DFT results

AlGaAs2 (Ima2) | PBE | volume of the unit cell 756.7 Å³ | number of formula units Z 8
SnSi₃CGe₃ (No. 25) | PBEsol | unit-cell volume 153.8 Å³ | number of formula units Z 1 | volume per atom 19.23 Å³
BaIn₂ (No. 194) | TM | conventional cell volume (Z = 2) 188.4 Å³ | volume per atom 31.39 Å³
HfCuSi₂ (No. 129) | r²SCAN | conventional cell volume (8 atoms) 120.4 Å³ | volume per atom 15.05 Å³
B19 TiPd (Pmma) | PBEsol | volume of the conventional unit cell 60.39 Å³ | number of formula units Z 2
PbAc₂Sc₂S₇ (No. 36) | r2SCAN+rVV10 | unit cell volume 1219 Å³ | number of formula units Z 4
GeC₃Si₆ (No. 8) | PBE | unit cell volume (Z = 2) 289.1 Å³ | volume per atom 14.46 Å³
fluorite cadmium fluoride (No. 225) | HSE06+D3 | unit cell volume 155.5 Å³ | number of atoms in the cell 12